Simulation summary

- monoclinic GaAlB₄As₆ (Cm, monoclinic): PET-OMat-S (machine-learned potential) conventional cell volume (24 atoms) 405.4 Å³
- monoclinic Li₄GeO₃(O₂) (C2/m, monoclinic): r2SCAN conventional cell volume (Z = 12) 975.6 Å³
- trigonal InZr₂AsS₂ (P-3m1, trigonal): r2SCAN cell volume V (6 atoms) 139.3 Å³
- orthorhombic IrPTe (Pbca, orthorhombic): PBEsol volume of the unit cell (24 atoms) 445.9 Å³